DFT results

1. V2S3 (R-3c): MACE-MPA-0 (machine-learned potential) volume 16 A^3/atom
2. PtCoCu2Al6 (P3m1): EAM (force field) volume 16 A^3/atom
3. ZrPd2Cu (I4/mmm), -4.5% (110) biaxial strain: DFT (PBEsol) volume 14 A^3/atom
4. Mg2ZnTe3 (P-3m1): DFT (r2SCAN) volume 25 A^3/atom
5. Cs2ZnCl2Br2 (I4/mmm): r2SCAN0+SOC volume 33 A^3/atom
6. Cs3LiGe9 (P4): DFT (r2SCAN) volume 38 A^3/atom
7. Y2TaCo2 (Immm): BEEF-vdW volume 20 A^3/atom
8. Rb5Au2I (I4/mcm): DFT (r2SCAN) volume 46 A^3/atom